We ran HSE06 on monoclinic Dy2ErIn3Te6 (C2/m) (remark: 4f levels left out) and found that its computed band gap is 0.18 eV.
When cubic CoGe8Ni3 (Pm-3m) is calculated with r2SCAN, the enthalpy of formation is -0.10 eV atom⁻¹.
We ran r2SCAN on orthorhombic Au3Ga3La (Pmmn) and found that its density of states at the Fermi level is 0.30 per eV per atom.
When Hf–Zr–O–N glass (31 at.% Hf, 3.1 at.% Zr, 61.3 at.% O and 4.6 at.% N) is calculated with r2SCAN+rVV10 (remark: a learned potential made the glass), the mass density is 9.25 g/cm³.